{"formula": "ordered CdSnS1.5Se0.5", "sg": "#166", "xc": "PET-OMAD-S (machine-learned potential)", "lowest optical phonon at the zone centre (negative if imaginary) [cm⁻¹]": 52.10}
{"formula": "HfSiO4", "sg": "I41/amd", "case": "B on Si's site next to La on Hf's site", "xc": "HSE06", "remark": "shallow levels aren't counted", "lowest stable charge [e]": -2}
{"formula": "LaYIn", "sg": "P63/mmc", "xc": "r2SCAN", "elastic constant (C11) [GPa]": 87.1, "elastic constant (C12) [GPa]": 46.7, "elastic constant (C13) [GPa]": 24.5, "elastic constant (C33) [GPa]": 68.9, "elastic constant (C44) [GPa]": 33.7}
{"formula": "ordered Mg0.8Hg0.2O", "sg": "#12", "xc": "HSE06", "calculated smallest direct gap [eV]": 3.492}
{"formula": "Tc(SeO3)2", "sg": "P21/c", "xc": "r2SCAN", "electron mass (at 25° from the normal to the bc plane) [m_e]": 5.8, "electron mass (along b) [m_e]": 9.2, "electron mass (at 6° from [10−1]) [m_e]": 26}
{"formula": "Ru2O5", "sg": "C2/m", "xc": "r2SCAN", "elastic constant (C44) [GPa]": 45.4, "elastic constant (C55) [GPa]": 63.9, "elastic constant (C66) [GPa]": 41.1, "elastic constant (C15) [GPa]": -61.7, "elastic constant (C25) [GPa]": -6.2, "elastic constant (C35) [GPa]": -66.4}
{"formula": "Zr2HfLi6N6", "sg": "#162", "xc": "r2SCAN", "formation energy [eV/atom]": -1.3}
{"formula": "PdCuSbS3", "sg": "#19", "case": "substitutional N impurity at the S site (N(S)), Wyckoff position 4a at (0.22, 0.13, 0.91), chemical potentials most favourable to the defect", "xc": "r2SCAN with HSE06 band edges", "formation energy with Fermi level in mid gap [eV]": 2.83}
{"formula": "MoY6O12", "sg": "#148", "xc": "r2SCAN", "mean linear thermal expansion (1000 K) [ppm/K]": 10.3, "mean linear thermal expansion (1300 K) [ppm/K]": 10.4}
{"formula": "Pb4MgSeTe4", "sg": "I4/mmm", "case": "on the lattice of Pb4CdSeTe4", "xc": "HSE06", "calculated smallest direct gap [eV]": 1.404, "median energy of the optical transitions [eV]": 2.669}
{"formula": "NbCuF6", "sg": "#225", "xc": "r2SCAN", "field gradient Vzz (Cu) [×10²¹ V/m²]": 0.00, "field gradient Vzz (Nb) [×10²¹ V/m²]": 0.00, "field gradient Vzz (F) [×10²¹ V/m²]": 6.43, "field gradient's asymmetry (F)": 0.00}
{"formula": "CuKS", "sg": "#62", "case": "substitutional Ba impurity at the K site (Ba(K)), optimal growth conditions for forming the defect", "xc": "r2SCAN+rVV10 with HSE06 band edges", "formation energy with Fermi level at valence band top (charge +1) [eV]": -0.23, "formation energy with Fermi level at valence band top (charge 0) [eV]": 2.43}